DFT results

Task: estimate the r²SCAN result for Al4S7Sr (Pmn21, No. 31).
Answer: calculated energy gap of the non-polar reference 3.04 eV

Task: estimate the a learned potential, on a structure that the potential relaxed and DFT didn't result for Co2Zr3 (P4132, No. 213).
Answer: volume after relaxation with a machine-learning interatomic potential instead of DFT 17.22 Å3/atom, formation energy from a machine-learning potential on its own relaxed structure without DFT relaxation -0.023 eV per atom and energy relative to competing phases from a machine-learning potential, on a geometry optimized with the potential but not with DFT 231 meV/atom